First-principles data

| formula | space group | method | result |
|---|---|---|---|
| Hf2CuZn16 | R3m, #160 | r2SCAN | plasma frequency 3.97 eV; rms Fermi velocity 6.49 ×10⁵ m/s; resistivity times mean free path 21.3 ×10⁻¹⁶ Ω m²; lowest plasma frequency 3.91 eV; highest plasma frequency 4.09 eV; resistivity times mean free path along best axis 21.0 ×10⁻¹⁶ Ω m² |
| Mg4Ir2GeSi | P-6m2 | r2SCAN | plasma frequency 5.12 eV; rms Fermi velocity 9.07 ×10⁵ m/s; resistivity times mean free path 18.4 ×10⁻¹⁶ Ω m²; lowest plasma frequency 0.98 eV; highest plasma frequency 6.23 eV; resistivity times mean free path along best axis 12.6 ×10⁻¹⁶ Ω m² |
| Co7Ni9 | Pm-3m, #221 | r2SCAN | plasma frequency 6.84 eV; rms Fermi velocity 4.49 ×10⁵ m/s; resistivity times mean free path 6.42 ×10⁻¹⁶ Ω m²; spin polarisation of current 53 % |
| Ni3Cu4Ge2 | P-62m, #189 | r2SCAN | plasma frequency 4.07 eV; rms Fermi velocity 4.62 ×10⁵ m/s; resistivity times mean free path 16.0 ×10⁻¹⁶ Ω m²; lowest plasma frequency 3.97 eV; highest plasma frequency 4.27 eV; resistivity times mean free path along best axis 13.2 ×10⁻¹⁶ Ω m² |
| Pt3Ga2As | Cmcm, #63 | r2SCAN | plasma frequency 5.12 eV; rms Fermi velocity 6.60 ×10⁵ m/s; resistivity times mean free path 13.9 ×10⁻¹⁶ Ω m²; lowest plasma frequency 5.03 eV; highest plasma frequency 5.27 eV; resistivity times mean free path along best axis 13.2 ×10⁻¹⁶ Ω m² |
| K2Np2PuSe6 | C2/m, #12 | r2SCAN+rVV10 | plasma frequency 0.73 eV; rms Fermi velocity 1.67 ×10⁵ m/s; resistivity times mean free path 164 ×10⁻¹⁶ Ω m²; lowest plasma frequency 0.06 eV; highest plasma frequency 1.14 eV; resistivity times mean free path along best axis 72.3 ×10⁻¹⁶ Ω m² |
| NaSrPd4 | F-43m | r2SCAN | plasma frequency 3.81 eV; rms Fermi velocity 5.03 ×10⁵ m/s; resistivity times mean free path 17.8 ×10⁻¹⁶ Ω m² |
| Li2SrZn2Ge2 | R-3m, #166 | r2SCAN | plasma frequency 2.71 eV; rms Fermi velocity 5.19 ×10⁵ m/s; resistivity times mean free path 36.8 ×10⁻¹⁶ Ω m²; lowest plasma frequency 2.04 eV; highest plasma frequency 2.98 eV; resistivity times mean free path along best axis 31.4 ×10⁻¹⁶ Ω m² |
| Zr3FeRh2 | P4/mmm, #123 | r2SCAN | plasma frequency 4.97 eV; rms Fermi velocity 4.80 ×10⁵ m/s; resistivity times mean free path 9.99 ×10⁻¹⁶ Ω m²; lowest plasma frequency 4.06 eV; highest plasma frequency 5.37 eV; resistivity times mean free path along best axis 8.53 ×10⁻¹⁶ Ω m² |
| Sc8C3P2 | C2/m | r2SCAN | plasma frequency 1.73 eV; rms Fermi velocity 1.94 ×10⁵ m/s; resistivity times mean free path 34.5 ×10⁻¹⁶ Ω m²; lowest plasma frequency 1.24 eV; highest plasma frequency 1.97 eV; resistivity times mean free path along best axis 26.7 ×10⁻¹⁶ Ω m² |
| TiVIr6 | P4/mmm | r2SCAN | plasma frequency 4.71 eV; rms Fermi velocity 5.16 ×10⁵ m/s; resistivity times mean free path 12.3 ×10⁻¹⁶ Ω m²; lowest plasma frequency 4.69 eV; highest plasma frequency 4.72 eV; resistivity times mean free path along best axis 12.2 ×10⁻¹⁶ Ω m² |
| Tl2RhF8 | C2/m | r2SCAN | plasma frequency 1.87 eV; rms Fermi velocity 2.91 ×10⁵ m/s; resistivity times mean free path 43.9 ×10⁻¹⁶ Ω m²; lowest plasma frequency 1.55 eV; highest plasma frequency 2.36 eV; resistivity times mean free path along best axis 30.3 ×10⁻¹⁶ Ω m² |
| LaRh2GeN | Cmcm, #63 | r2SCAN | plasma frequency 3.07 eV; rms Fermi velocity 2.94 ×10⁵ m/s; resistivity times mean free path 16.9 ×10⁻¹⁶ Ω m²; lowest plasma frequency 2.81 eV; highest plasma frequency 3.28 eV; resistivity times mean free path along best axis 14.6 ×10⁻¹⁶ Ω m² |
| Sr2Mg2Ag15 | R-3m, #166 | r2SCAN | plasma frequency 5.78 eV; rms Fermi velocity 8.61 ×10⁵ m/s; resistivity times mean free path 13.2 ×10⁻¹⁶ Ω m²; lowest plasma frequency 5.57 eV; highest plasma frequency 6.18 eV; resistivity times mean free path along best axis 12.1 ×10⁻¹⁶ Ω m² |
| Au4In2Ga | Cmcm, #63 | r2SCAN | plasma frequency 5.14 eV; rms Fermi velocity 8.41 ×10⁵ m/s; resistivity times mean free path 16.6 ×10⁻¹⁶ Ω m²; lowest plasma frequency 4.57 eV; highest plasma frequency 5.55 eV; resistivity times mean free path along best axis 14.6 ×10⁻¹⁶ Ω m² |
| La2Zn2Sn3 | Cmcm, #63 | r2SCAN | plasma frequency 2.32 eV; rms Fermi velocity 4.96 ×10⁵ m/s; resistivity times mean free path 48.3 ×10⁻¹⁶ Ω m²; lowest plasma frequency 2.09 eV; highest plasma frequency 2.71 eV; resistivity times mean free path along best axis 35.7 ×10⁻¹⁶ Ω m² |